* CsGaTiO₄ (Cm): DFT-r2SCAN formation energy from the elements -2.61 eV per atom
* Co₄Ge₃Sb₆Se₃ (R-3): r²SCAN+rVV10 formation energy from the elements -0.20 eV per atom
* TiSbPoO₆ (P312): DFT-r2SCAN formation energy from the elements -1.82 eV per atom
* KCaSbI6 (P312): MACE-MPA-0+D3(BJ) (machine-learned potential) formation energy from the elements -1.35 eV per atom
* NiRh₅Ga₄ (P4/mmm): DFT-r2SCAN formation energy from the elements -0.59 eV per atom
* La2Rh4AsP3 (P-4m2): DFT-r2SCAN formation energy from the elements -1.17 eV per atom
* Mg2CoSn (P63/mmc): DFT-r2SCAN formation energy from the elements -0.03 eV per atom
* Zr2GePTe2 (P-4m2): rSCAN (remark: doubtful: it includes the strain energy of another functional's geometry) formation energy from the elements -0.99 eV per atom
* Hf₂TaPdSi₄ (Pmm2): r²SCAN-L (remark: doubtful: it includes the strain energy of another functional's geometry) formation energy from the elements -0.24 eV per atom
* UNi₂As₂ (P4/nmm): DFT-r2SCAN formation energy from the elements -0.68 eV per atom
* Ta₃VRh₂ (Fmm2): r²SCAN+rVV10 formation energy from the elements -0.23 eV per atom
* trirutile-type MgTa₂O₆: r²SCAN0 formation energy from the elements -3.18 eV per atom
* CaPd2Zn2 (I4/mmm): DFT-PBEsol formation energy from the elements -0.50 eV per atom
* Eu3RuO7 (Cmcm): DFT-r2SCAN formation energy from the elements -2.58 eV per atom
* Ca₂ZnBiSb (Cmc2₁): r²SCAN+rVV10 formation energy from the elements -0.88 eV per atom
* Cd₃Zn₇Al₄Se₁₅ (P1): DFT-r2SCAN formation energy from the elements -0.85 eV per atom